1. Fe₅Co₄Pd (space group #123): MACE-MPA-0 (machine-learned potential) unit cell volume (10 atoms) 121.6 Å³
2. NaRhCd₃ (space group #65): DFT-r2SCAN unit cell volume 464.6 Å³, number of atoms in the cell 20